First-principles data

Formula, Symmetry, System, Functional, Remark, Result
monoclinic BiBa2Sb3, "C2/m, #12", -, MACE-MPA-0 (machine-learned potential), doubtful, isotropic shear modulus μ (Hill approximation) 5.80 GPa; modulus of elasticity (Hill average) 16.55 GPa; mixing enthalpy with respect to Fd-3m BaBi2 and Fd-3m BaSb2 -1.525 meV atom⁻¹; Hill-averaged Poisson ratio 0.426; polycrystalline P-wave velocity 2.573 km s⁻¹; S-wave velocity of the polycrystalline material 0.925 km s⁻¹
rhombohedral Y6TeO12, "R-3, #148", "substitutional F impurity at the O site (F_O), Wyckoff site 18f, x = 0.03, y = 0.22, z = 0.4, optimal growth conditions for forming this defect", r2SCAN with HSE06 band edges, -, "formation energy (charge +1, Fermi level at VBM) -2.27 eV"